Computed values

DFT-HSE06 predicts that interstitial Ga in Ga7BN8 (Cm) (remark: further charges may be stable) has a transition level above valence band (+3/+2) of 2.69 eV, a transition level below conduction band (+3/+2) of 0.73 eV, a transition level above valence band (+2/+1) of 3.24 eV, a transition level below conduction band (+2/+1) of 0.19 eV, a transition level above valence band (+1/0) of 3.40 eV and a transition level below conduction band (+1/0) of 0.03 eV.